Q: What does CHGNet 0.3.0 (machine-learned potential) give for AlGa2As3 (P3m1, no. 156)?
A: The unit cell volume is 142.2 Å³, the number of atoms in the cell is 6 and the volume per atom is 23.70 Å³.

Q: What does r2SCAN give for V4O9 (Pnma, no. 62)?
A: The unit cell volume is 600.6 Å³ and the number of formula units Z is 4.